Simulation summary

Q: What does r2SCAN+U give for CuV6O15 (No. 1)?
A: The fraction of the positive contribution to thermal expansion canceled by modes with negative Grüneisen parameters at 300 K (r2SCAN+U) is 5 % and the α_V/3 (r2SCAN+U, full QHA, 300 K) is 7.0 ppm/°C.